DFT results

Task: estimate the hybrid DFT (HSE06) result for Pt2NiAl3 (space group P4/mmm) (remark: doubtful: it includes the strain energy of another functional's geometry).
Answer: formation energy per atom -0.98 eV/atom

Q: What does r²SCAN+rVV10 give for Ni<sub>2</sub>Pt (space group Cmcm, #63)?
A: The volume is 12.2 A^3/atom.

Task: estimate the hybrid DFT (HSE06) result for FeLuH<sub>5</sub> (space group Cmcm, #63).
Answer: calculated bandgap 3.23 eV

Q: What does DFT (r2SCAN) give for Cd(SO2)2(AsF6)2 (space group Fdd2)?
A: The energy above hull (E<sub>hull</sub>) is 26 meV atom⁻¹, the crystal binding energy relative to isolated atoms is 3.62 eV/atom and the calculated density is 3.58 g/cc.